Computed values

Al4Se3Po2 [C2/m] by LDA → N(E) within ~0.2 eV of E_F 0.276 states/eV per atom
ZnCdSSe [P3m1], biaxial ε_∥ = -0.8%, (0001) plane by HSE06 → lattice constant a 4.060 Å, c lattice constant 20.24 Å, ρ 4.979 g cm⁻³, avg. NN distance r_NN 2.447 Å, minimum first-shell distance around Cd 2.519 Å, first-shell Cd bond distance (max.) 2.652 Å
intermetallic Zr2Ti5Co2Ni [P4/mbm] by r²SCAN → DOS(E_F) 0.96 per eV per atom
Ni2CuAl [Cmmm] by r²SCAN → unscreened intraband plasma energy 5.38 eV, lowest of the three principal unscreened plasma energies 4.20 eV, energy of the lowest plasmon mode 16.42 eV, quasi-static Q_LSPR (−ε_1/ε_2) at 633 nm 0.42, solar absorptance of an opaque sample 37 %, T_vis of a 10 nm film 29 %
CsBe2InF8 [C2/m] by r2SCAN shifted to the HSE06 gap → direct absorption onset at α = 1 μm⁻¹ 7.70 eV, computed absorption onset relative to the band gap 0.17 eV, direct absorption onset at α = 10 μm⁻¹ 8.66 eV, linear absorption coefficient (direct transitions, 589 nm) 0.00 per μm, ideal solar conversion efficiency of a 0.5 micron thick PV cell without phonon-assisted absorption 0.0 %
Pd6Ca2As2P3 [I4/mmm] by r²SCAN → absorptive part of the interband relative permittivity at 3 eV 7.1, absorptive part of the interband relative permittivity at 5 eV 6.2
intermetallic In10GaSn4 [I4/m] by r²SCAN → formation enthalpy 0.05 eV per atom
TiTa2Sn [P4/mmm] by r²SCAN → ρλ product along the least favorable axis 14.3 ×10⁻¹⁶ Ω m²